DFT results

NbCuS₃ (#62) | r2SCAN with HSE06 band edges | p-type pinning energy E_pin(p) − E_VBM: -0.02 eV | n-type Fermi-level limit below the conduction band edge: -0.62 eV
SnPF₇ (#1) | r2SCAN+rVV10 with HSE06 band edges (remark: only lower bounds) | p-type pinning energy E_pin(p) − E_VBM: 1.78 eV
Ag2CdSiTe4 (I-42m) | r2SCAN+rVV10 with HSE06 band edges | p-type pinning energy E_pin(p) − E_VBM: 0.07 eV | n-type Fermi-level limit below the conduction band edge: 0.62 eV
Re₃TlSe₄Cl₂ (#2) | r2SCAN+rVV10 with HSE06 band edges | p-type pinning energy E_pin(p) − E_VBM: -0.19 eV | n-type Fermi-level limit below the conduction band edge: 0.42 eV
Li₂KAsSe₄ (#121) | r2SCAN+rVV10 with HSE06 band edges | p-type pinning energy E_pin(p) − E_VBM: 0.41 eV | n-type Fermi-level limit below the conduction band edge: 0.00 eV
CdZnTe2 (Cm) | r2SCAN+rVV10 with HSE06 band edges | p-type pinning energy E_pin(p) − E_VBM: -0.45 eV | n-type Fermi-level limit below the conduction band edge: 0.10 eV